KTl3Sb2Se6 in C2/m, No. 12; r2SCAN+rVV10; calculated band gap 0.18 eV
scandium sesquitelluride in C2/m, No. 12; r2SCAN+rVV10; elastic constant C46 4.5 GPa
Rb2PuBr2Cl4 in C2/m, No. 12; HSE06; calculated band gap 2.65 eV
CaLaMgTaO6 in Pc; HSE06; calculated direct gap Eg^dir 5.90 eV; calculated Eg (with SOC) 5.83 eV
Rb2U2ZrSe6 in C2/m, No. 12; r2SCAN+rVV10; nearest-neighbour Zr–Se distance 2.74 Å; nearest-neighbour U–Se distance 2.91 Å; nearest-neighbour Rb–Se distance 3.39 Å
Bi2Cu2InO4Te2 in I4/mmm, No. 139; r2SCAN+rVV10; nearest-neighbour Bi–O distance 2.22 Å; nearest-neighbour In–O distance 2.33 Å; nearest-neighbour Cu–Te distance 2.59 Å
C4H12Si in Pnma, No. 62, at 6 GPa; LDA; me* 0.62 m_e
Pd6Pt3Cu in P2_1/m, No. 11; r2SCAN; electron occupation of the 4d subshell per palladium atom 9.3; occupied Pd 4d band center relative to the Fermi level -2.69 eV; electron occupation of the 5d subshell per platinum atom 8.9; occupied Pt 5d band center relative to the Fermi level -3.10 eV; electron occupation of the 3d subshell per copper atom 9.8; occupied Cu 3d band center relative to the Fermi level -2.00 eV
CdHfCl6 in P-31c, No. 163; r2SCAN+rVV10; electron eff. mass (ab plane) 2.4 m_e
Ba5B4TeO14 in P4/mnc, No. 128; r2SCAN; electron eff. mass (ab plane) 1.3 m_e; me* along c 0.70 m_e
Rb2ThBr4Cl2 in C2/m, No. 12; r2SCAN+SOC; spin splitting of the valence band 0.00 meV; α (VB spin splitting) 0.00 eV Å; spin-splitting energy ΔE (CB) 0.00 meV; conduction-band spin-splitting constant α 0.00 eV Å
YZn12 on SiGe(110); r2SCAN with HSE06 band edges (remark: this method failed its lab check); n-type Schottky barrier height 0.67 eV; p-type Schottky barrier height 0.36 eV